First-principles data

CuHf8Pd3 in #123 was studied in r2SCAN meta-GGA, where its Re ε_r at 633 nm wavelength equals -0.25 and its ε_2 at 633 nm equals 28.

Ba2BiSb2 in #127 was studied in r²SCAN+rVV10, where its Re ε_r at 633 nm wavelength equals 4.1 and its ε_2 at 633 nm equals 15.